We ran r²SCAN+SOC on CrPt5 [P4/mmm] (remark: another spin order may be lower) and found that its net moment per formula unit is 2.80 μB.